Computed values

Calculations on PtGe2 (Fm-3m) with HSE12s yield a volume of the conventional unit cell (12 atoms) of 215.3 Å³. Calculations on TiMoC (#109) with PET-OMat-S (machine-learned potential) yield a volume of the conventional unit cell of 155.2 Å³, a number of atoms in the cell of 12 and a volume per atom of 12.94 Å³. Calculations on BaCoAlO4 (#6) with r2SCAN+U yield a volume of the conventional unit cell (Z = 2) of 212.8 Å³. With WC, we obtain for CrCu3 (Pm-3m) (remark: not the ground state) a volume of the conventional unit cell of 49.37 Å³, a number of formula units Z of 1 and a volume per atom of 12.34 Å³. With r2SCAN+rVV10, we obtain for MnGa11Se30 (#1) a volume of the conventional unit cell of 1055 Å³ and a number of atoms in the cell of 42. With DFT (PBE), we obtain for anti-La2O3-type Mg3Sb2 a volume of the conventional unit cell of 133.0 Å³ and a number of formula units Z of 1. With DFT (PBEsol), we obtain for V3Co7 (#12) a volume of the conventional unit cell (Z = 2) of 211.9 Å³. With DFT (r2SCAN), we obtain for PrCuSn (#194) a volume of the conventional unit cell (Z = 2) of 145.1 Å³. Calculations on GeSi3O8 (#160) with DFT (r2SCAN) yield a volume of the conventional unit cell (hexagonal axes) of 640.0 Å³ and a number of atoms in the cell of 36. Calculations on DyNi4Sn (#65) with PET-OMat-S (machine-learned potential) yield a volume of the conventional unit cell (12 atoms) of 182.3 Å³ and a volume per atom of 15.19 Å³. Calculations on HfZr2 (#189) with GAM yield a volume of the conventional unit cell of 140.7 Å³ and a number of atoms in the cell of 6. With DFT (r2SCAN), we obtain for B2AsP (#8) a volume of the conventional unit cell (16 atoms) of 202.3 Å³. Calculations on GaB4AsSb4 (R3m) with PET-OMAD-S (machine-learned potential) yield a volume of the conventional unit cell (hexagonal axes) of 562.0 Å³ and a number of formula units Z of 3. With MACE-MPA-0 (machine-learned potential), we obtain for Zr2Ti2MoC4 (Cm) a volume of the conventional unit cell of 226.3 Å³ and a number of formula units Z of 2. With r2SCAN+rVV10, we obtain for UAsTe (P4/nmm) a volume of the conventional unit cell (6 atoms) of 154.7 Å³ and a volume per atom of 25.78 Å³. Calculations on Mg3ZnSTe3 (R3m) with TM yield a volume of the conventional unit cell (hexagonal axes, 24 atoms) of 693.6 Å³.